DFT results

crystal	space group	method	remark	result
AgPbF8	C2/m	GGA-PBE	-	E_form -1.28 eV per atom
TaInN2	P3m1	GGA-PBEsol	doubtful: the gap is so narrow that the bands may be inverted	reciprocal of the direction-averaged inverse hole effective mass 0.384 mₑ